Calculated properties

Task: estimate the r2SCAN meta-GGA result for NaSnCl3 (space group R3c).
Answer: cell volume V (hexagonal axes, 30 atoms) 903.1 Å³

Q: What does r²SCAN+rVV10 give for TlCdAsCl₆ (space group #149)?
A: The cell volume V is 261.3 Å³, the number of formula units Z is 1 and the volume per atom is 29.03 Å³.

Q: What does HSE06 hybrid DFT give for tetragonal YNbO4 (space group I41/a)?
A: The cell volume V (24 atoms) is 295.0 Å³.

Task: estimate the DFT-LDA result for HRhS₂ (space group #31).
Answer: cell volume V 119.1 Å³ and number of atoms in the cell 8

Q: What does DFT (PBEsol) give for Pb₂ZrTiN₄ (space group #99)?
A: The cell volume V is 120.5 Å³, the number of atoms in the cell is 8 and the volume per atom is 15.07 Å³.

Task: estimate the DFT (PBE) result for fcc silver.
Answer: cell volume V 71.83 Å³, number of atoms in the cell 4 and volume per atom 17.96 Å³

Task: estimate the r²SCAN+rVV10 result for Hf₂ICl₅ (space group #38).
Answer: cell volume V 458.1 Å³ and number of atoms in the cell 16

Q: What does HSE06+D3(BJ) give for SbSe₂ (space group #12)?
A: The cell volume V is 314.1 Å³, the number of atoms in the cell is 12 and the volume per atom is 26.17 Å³.